r2SCAN+D4 gives Cd(C₅H₃O₂N₂)(N₃) (No. 14) a lowest optical vibration at Γ of 30 cm⁻¹, a highest vibration at Γ, with the longitudinal shift of 3205 cm⁻¹ and a static permittivity across the layers of 4.47.